optB88-vdW predicts that MnPd [Pm-3m] (remark: in its own antiferromagnetic order) has a magnetic moment per formula unit of 0.00 μB.

r2SCAN+rVV10 gives In<sub>8</sub>AlAs<sub>9</sub> [Cmc2<sub>1</sub>, orthorhombic] a net magnetisation of 0.00 μB per formula unit.

HSE06 gives CuBe<sub>4</sub>O<sub>5</sub> [Imma, orthorhombic] (remark: the magnetic order is undecided) a total magnetic moment of 0.00 μB per formula unit.

PBE gives BaMnO<sub>2</sub> [P3<sub>1</sub>21, trigonal] a magnetic moment of 0.00 μB per formula unit.

r2SCAN+U predicts that LiGeVO4 [Imma] has a total magnetic moment per formula unit of 0.00 μB.

r2SCAN+U predicts that Mg6VO8 [Fm-3m] has a total magnetic moment of 1.00 μB per formula unit.

r2SCAN+rVV10 predicts that Fr<sub>5</sub>PuO<sub>6</sub> [C2/m, monoclinic] has a net magnetic moment of 1.00 μB per formula unit.

r2SCAN gives NaMnH<sub>3</sub> [Pm-3m, cubic] a magnetic moment of 4.07 μB/formula unit.

mBEEF predicts that Ta3Ti3WCo5 [Imm2] (remark: another spin order may be lower) has a total magnetic moment per formula unit of 6.18 μB.

PBEsol gives Sc<sub>2</sub>MnNi<sub>2</sub> [Immm, orthorhombic] (remark: not the ground state) a total spin moment per formula unit of 2.79 μB.

r2SCAN gives MgMo<sub>2</sub>CN<sub>2</sub> [P6<sub>3</sub>/mmc, hexagonal] a total magnetic moment of 0.00 μB per formula unit.

r2SCAN gives KCN [R3m] a net moment of 0.00 μB/formula unit.

r2SCAN predicts that Tb<sub>2</sub>ReC<sub>2</sub> [Pnma, orthorhombic] (remark: 4f moments left out) has a total spin moment per formula unit of 0.00 μB.

HSE06 gives Na<sub>7</sub>LiLu<sub>8</sub>S<sub>16</sub> [R-3m, rhombohedral] a total spin moment of 0.00 μB/formula unit.

r2SCAN predicts that Ru<sub>3</sub>Sn<sub>2</sub>S<sub>2</sub> [R-3m, rhombohedral] (remark: the magnetic order is undecided) has a magnetic moment of 0.00 μB per formula unit.

r2SCAN+rVV10 gives Au<sub>2</sub>BrCl [I4<sub>1</sub>md, tetragonal] a magnetic moment per formula unit of 0.00 μB.

r2SCAN gives CaMn<sub>4</sub>Al<sub>6</sub>Si<sub>2</sub> [Immm, orthorhombic] a magnetic moment of 0.00 μB/formula unit.

r2SCAN gives TiCoAs [P-62m, hexagonal] a total spin moment of 0.00 μB per formula unit.

r2SCAN+rVV10 gives Sc<sub>7</sub>Cu<sub>2</sub>Te<sub>2</sub> [Imm2, orthorhombic] (remark: the magnetic order is undecided) a net magnetisation of 1.91 μB per formula unit.

r2SCAN predicts that Zr<sub>36</sub>Ni<sub>11</sub>N<sub>12</sub>I [Pmm2, orthorhombic] has a magnetic moment per formula unit of 0.00 μB.

r2SCAN predicts that MgPd<sub>6</sub>Pb [Fm-3m, cubic] has a total magnetic moment per formula unit of 0.00 μB.

r2SCAN predicts that VFeAu [I4mm, tetragonal] has a net magnetic moment of 0.71 μB per formula unit.

BEEF-vdW gives AgMnAuAsTe<sub>4</sub> [I-4, tetragonal] (remark: another spin order may be lower) a total magnetic moment per formula unit of 4.00 μB.

r2SCAN+rVV10 gives SrTiN2 [P4/nmm] a net magnetisation of 0.00 μB per formula unit.

r2SCAN predicts that Y<sub>2</sub>Co<sub>14</sub>B [P4<sub>2</sub>/mnm, tetragonal] has a magnetic moment of 21.65 μB/formula unit.

r2SCAN+U gives sodium tetrafluoroferrate (NaFeF<sub>4</sub>) [I4<sub>1</sub>/a, tetragonal] a total magnetic moment of 0.00 μB/formula unit.

r2SCAN gives CsReF<sub>6</sub> [R-3, rhombohedral] a total magnetic moment per formula unit of 2.0 μB.

r2SCAN+rVV10 gives Ba2 Ce1 O6 Pb1 [#148] a total magnetic moment of 0.00 μB per formula unit.

r2SCAN predicts that EuGaSn [P6<sub>3</sub>/mmc, hexagonal] has a total spin moment of 0.00 μB per formula unit.

r2SCAN gives TlHf<sub>2</sub>TiS<sub>6</sub> [P-62m, hexagonal] (remark: the magnetic order is undecided) a magnetic moment of 0.00 μB per formula unit.

r2SCAN gives ReBeGa<sub>2</sub> [I4/mmm, tetragonal] (remark: the magnetic order is undecided) a total spin moment of 0.00 μB/formula unit.

HSE06+D3 gives PbLaTe2I [Pmm2] a net magnetisation of 0.00 μB per formula unit.